With r2SCAN+rVV10, we obtain for Mg2Cd3TeS4 (space group I-4m2) a rms displacement at 298 K (Mg, c) of 0.126 Å, a rms displacement at 298 K (Mg, perpendicular to c) of 0.116 Å, a rms displacement at 298 K (Cd, c) of 0.139 Å, a rms displacement at 298 K (Cd, perpendicular to c) of 0.137 Å, a rms displacement at 298 K (Te, c) of 0.123 Å and a rms displacement at 298 K (Te, perpendicular to c) of 0.135 Å. Calculations on farringtonite-type cobaltous phosphate with r2SCAN+U yield a rms displacement at 298 K (O, a) of 0.098 Å, a rms displacement at 298 K (O, b) of 0.089 Å and a rms displacement at 298 K (O, c) of 0.099 Å. With r²SCAN, we obtain for Hg2GeSiP4 (space group I-4) a rms displacement at 298 K (P, c) of 0.094 Å and a rms displacement at 298 K (P, perpendicular to c) of 0.089 Å. Calculations on lithium selenoindate (space group Pna21) with r2SCAN+rVV10 yield a rms displacement at 298 K (Se, a) of 0.130 Å, a rms displacement at 298 K (Se, b) of 0.127 Å and a rms displacement at 298 K (Se, c) of 0.126 Å. Calculations on C8H14O12Sr2 (space group P21/c) with r2SCAN+rVV10 yield a rms displacement at 298 K (C, a) of 0.103 Å, a rms displacement at 298 K (C, b) of 0.119 Å, a rms displacement at 298 K (C, c) of 0.099 Å, a rms displacement at 298 K (O, a) of 0.134 Å, a rms displacement at 298 K (O, b) of 0.149 Å and a rms displacement at 298 K (O, c) of 0.133 Å. Calculations on Sc2CrTeO8 (space group Cmmm) with r²SCAN yield a rms displacement at 298 K (Sc, a) of 0.067 Å, a rms displacement at 298 K (Sc, b) of 0.071 Å, a rms displacement at 298 K (Sc, c) of 0.055 Å, a rms displacement at 298 K (Cr, a) of 0.053 Å, a rms displacement at 298 K (Cr, b) of 0.065 Å and a rms displacement at 298 K (Cr, c) of 0.055 Å. Calculations on Mn2VSe6 (space group C2/m) with r2SCAN+rVV10 yield a rms displacement at 298 K (Mn, a) of 0.108 Å, a rms displacement at 298 K (Mn, b) of 0.086 Å, a rms displacement at 298 K (Mn, c) of 0.108 Å, a rms displacement at 298 K (V, a) of 0.121 Å, a rms displacement at 298 K (V, b) of 0.104 Å and a rms displacement at 298 K (V, c) of 0.129 Å. With r2SCAN+rVV10, we obtain for Ni2P2Se3S3 (space group P1) a rms displacement at 298 K (Ni, a) of 0.088 Å, a rms displacement at 298 K (Ni, b) of 0.089 Å, a rms displacement at 298 K (Ni, c) of 0.117 Å, a rms displacement at 298 K (P, a) of 0.077 Å, a rms displacement at 298 K (P, b) of 0.077 Å and a rms displacement at 298 K (P, c) of 0.102 Å. With r2SCAN+rVV10, we obtain for magnesium hexafluoroarsenate (space group P-1) a rms displacement at 298 K (Mg, a) of 0.102 Å, a rms displacement at 298 K (Mg, b) of 0.094 Å, a rms displacement at 298 K (Mg, c) of 0.113 Å, a rms displacement at 298 K (As, a) of 0.101 Å, a rms displacement at 298 K (As, b) of 0.091 Å and a rms displacement at 298 K (As, c) of 0.105 Å. With r²SCAN, we obtain for NaNbSeS (space group P63mc) a rms displacement at 298 K (Na, c) of 0.103 Å, a rms displacement at 298 K (Na, perpendicular to c) of 0.116 Å, a rms displacement at 298 K (Nb, c) of 0.063 Å, a rms displacement at 298 K (Nb, perpendicular to c) of 0.067 Å, a rms displacement at 298 K (Se, c) of 0.070 Å and a rms displacement at 298 K (Se, perpendicular to c) of 0.076 Å. Calculations on In2HfO5 (space group Pnma) with r²SCAN yield a rms displacement at 298 K (In, a) of 0.079 Å, a rms displacement at 298 K (In, b) of 0.072 Å, a rms displacement at 298 K (In, c) of 0.077 Å, a rms displacement at 298 K (Hf, a) of 0.068 Å, a rms displacement at 298 K (Hf, b) of 0.051 Å and a rms displacement at 298 K (Hf, c) of 0.066 Å. Calculations on Ti2Pt2InSb (space group I-42d) with r²SCAN yield a rms displacement at 298 K (Ti, c) of 0.069 Å, a rms displacement at 298 K (Ti, perpendicular to c) of 0.069 Å, a rms displacement at 298 K (Pt, c) of 0.068 Å, a rms displacement at 298 K (Pt, perpendicular to c) of 0.068 Å, a rms displacement at 298 K (In, c) of 0.072 Å and a rms displacement at 298 K (In, perpendicular to c) of 0.073 Å. Calculations on In2TeS4 (space group I4/m) with r2SCAN+rVV10 yield a rms displacement at 298 K (In, c) of 0.090 Å, a rms displacement at 298 K (In, perpendicular to c) of 0.145 Å, a rms displacement at 298 K (Te, c) of 0.102 Å, a rms displacement at 298 K (Te, perpendicular to c) of 0.125 Å, a rms displacement at 298 K (S, c) of 0.118 Å and a rms displacement at 298 K (S, perpendicular to c) of 0.121 Å. Calculations on lutetium oxide bromide (space group P4/nmm) with r2SCAN+rVV10 yield a rms displacement at 298 K (Lu, c) of 0.095 Å, a rms displacement at 298 K (Lu, perpendicular to c) of 0.071 Å, a rms displacement at 298 K (O, c) of 0.105 Å, a rms displacement at 298 K (O, perpendicular to c) of 0.071 Å, a rms displacement at 298 K (Br, c) of 0.103 Å and a rms displacement at 298 K (Br, perpendicular to c) of 0.121 Å. Calculations on YIrGe2 (space group Immm) with r²SCAN yield a rms displacement at 298 K (Ge, a) of 0.090 Å, a rms displacement at 298 K (Ge, b) of 0.069 Å and a rms displacement at 298 K (Ge, c) of 0.077 Å. With r²SCAN, we obtain for CaPd(BO3)2 (space group R-3) a rms displacement at 298 K (Ca, c) of 0.074 Å, a rms displacement at 298 K (Ca, perpendicular to c) of 0.082 Å, a rms displacement at 298 K (Pd, c) of 0.063 Å, a rms displacement at 298 K (Pd, perpendicular to c) of 0.051 Å, a rms displacement at 298 K (B, c) of 0.079 Å and a rms displacement at 298 K (B, perpendicular to c) of 0.066 Å. With r²SCAN, we obtain for ZnPdF6 (space group R-3) a rms displacement at 298 K (Zn, c) of 0.086 Å, a rms displacement at 298 K (Zn, perpendicular to c) of 0.091 Å, a rms displacement at 298 K (Pd, c) of 0.073 Å, a rms displacement at 298 K (Pd, perpendicular to c) of 0.078 Å, a rms displacement at 298 K (F, c) of 0.113 Å and a rms displacement at 298 K (F, perpendicular to c) of 0.108 Å. With r²SCAN, we obtain for wurtzite-stannite Cu2CdGeS4 (space group Pmn21) a rms displacement at 298 K (Cu, a) of 0.127 Å, a rms displacement at 298 K (Cu, b) of 0.128 Å, a rms displacement at 298 K (Cu, c) of 0.121 Å, a rms displacement at 298 K (Cd, a) of 0.119 Å, a rms displacement at 298 K (Cd, b) of 0.125 Å and a rms displacement at 298 K (Cd, c) of 0.117 Å. Calculations on SnIrSe (space group P21/c) with r²SCAN yield a rms displacement at 298 K (Se, a) of 0.064 Å, a rms displacement at 298 K (Se, b) of 0.062 Å and a rms displacement at 298 K (Se, c) of 0.063 Å. Calculations on calcium yttrium oxoborate (space group Cm) with r²SCAN yield a rms displacement at 298 K (B, a) of 0.078 Å, a rms displacement at 298 K (B, b) of 0.081 Å, a rms displacement at 298 K (B, c) of 0.081 Å, a rms displacement at 298 K (O, a) of 0.099 Å, a rms displacement at 298 K (O, b) of 0.108 Å and a rms displacement at 298 K (O, c) of 0.102 Å. Calculations on PbMnO(BO3) (space group Pnma) with r2SCAN+U yield a rms displacement at 298 K (B, a) of 0.094 Å, a rms displacement at 298 K (B, b) of 0.076 Å, a rms displacement at 298 K (B, c) of 0.084 Å, a rms displacement at 298 K (O, a) of 0.115 Å, a rms displacement at 298 K (O, b) of 0.081 Å and a rms displacement at 298 K (O, c) of 0.092 Å. Calculations on Ba2Co(AsO4)2 (space group P-1) with r2SCAN+U yield a rms displacement at 298 K (As, a) of 0.078 Å, a rms displacement at 298 K (As, b) of 0.089 Å, a rms displacement at 298 K (As, c) of 0.084 Å, a rms displacement at 298 K (O, a) of 0.110 Å, a rms displacement at 298 K (O, b) of 0.118 Å and a rms displacement at 298 K (O, c) of 0.113 Å. With r²SCAN, we obtain for MgZnGeO4 (space group P4122) a rms displacement at 298 K (Mg, c) of 0.069 Å, a rms displacement at 298 K (Mg, perpendicular to c) of 0.068 Å, a rms displacement at 298 K (Zn, c) of 0.071 Å, a rms displacement at 298 K (Zn, perpendicular to c) of 0.069 Å, a rms displacement at 298 K (Ge, c) of 0.056 Å and a rms displacement at 298 K (Ge, perpendicular to c) of 0.055 Å. With r²SCAN, we obtain for Li4Ca3Si2N6 (space group C2/m) a rms displacement at 298 K (Si, a) of 0.059 Å, a rms displacement at 298 K (Si, b) of 0.058 Å, a rms displacement at 298 K (Si, c) of 0.061 Å, a rms displacement at 298 K (N, a) of 0.074 Å, a rms displacement at 298 K (N, b) of 0.078 Å and a rms displacement at 298 K (N, c) of 0.073 Å.